Simulation summary

Formula; Space group; Theory; Volume per atom [Å³ per atom]
C15H12O4; P21; r2SCAN+rVV10; 9.1
orthorhombic Ag2GeTeSe2; #44; r2SCAN; 27.6